MgPdBi (F-43m, no. 216)
functional: DFT (r2SCAN)
superconducting Tc for a Coulomb pseudopotential of 0.10: 0.18 K
superconducting Tc for a Coulomb pseudopotential of 0.16: 0.00 K